Task: estimate the r2SCAN meta-GGA result for Cu4InAl (F-43m).
Answer: shortest Cu–Cu distance 2.43 Å, Cu–Al nearest-neighbor distance 2.86 Å and Cu–In nearest-neighbor distance 2.86 Å

Task: estimate the r2SCAN+rVV10 result for tetragonal BaSrIr2Si2 (P4mm, no. 99).
Answer: plasma frequency ωp 2.88 eV, RMS Fermi velocity 4.13 ×10⁵ m/s, ρλ 25.7 ×10⁻¹⁶ Ω m², ωp,min 2.62 eV, maximum Drude plasma frequency 3.33 eV and electrical resistivity times electron mean free path (ρ·λ) for transport along the best axis 19.5 ×10⁻¹⁶ Ω m²